Computed values

LaNi2SnP, film, in (100) orientation,, slab thickness of about 11 Å, indexed in the ordered cell, La atoms nearest the surface replaced with Y / GGA-PBEsol / workfunction 4.2 eV